First-principles data

compound  space group  method  frequency of the lowest Γ-point optical mode (negative values denote imaginary frequencies) [cm-1]
CuScTe₂  P-42₁m, tetragonal  r²SCAN+D3(BJ)  51.97